| crystal | symmetry | method | result |
|---|---|---|---|
| hexagonal Li4Sc2MgB2 | P-6m2, hexagonal | r2SCAN meta-GGA | density 1.66 g/cm³; energy above competing phases 49 meV/atom; cohesive energy 3.43 eV/atom; states at Fermi level 0.59 per eV per atom |
| rhombohedral Ba2NbSbO6 | R3, rhombohedral | r2SCAN meta-GGA | magnetic moment 0.0 μB/atom |
| GePdSi | P4/nmm | GGA-PBEsol | lowest optical phonon at the zone centre (negative if imaginary) -166.3 cm⁻¹ |
| tetragonal K2BeGeS4 | I-42m, tetragonal | r2SCAN+rVV10 | density 2.79 g/cm³; energy above competing phases 49 meV/atom; cohesive energy 3.86 eV/atom |